First-principles data

[ωB97X] Ba2CaPbTe4 in P2/m: calculated direct gap E_g,dir = 6.718 eV
[DFT-PBEsol] CaAgRhH6 in F-43m, +1.5% [001] uniaxial strain: calculated direct gap E_g,dir = 3.034 eV
[hybrid DFT (HSE06)] orthorhombic indium tungstate, ε_biax = +3% in the (001) plane: calculated direct gap E_g,dir = 6.005 eV, strain energy E_s = 8.210 meV per atom, avg. in-plane stress (+ = tension) = 2.470 GPa
[HSE06+D3] AuCl3 (gold(III) chloride) in P21/c: calculated direct gap E_g,dir = 2.707 eV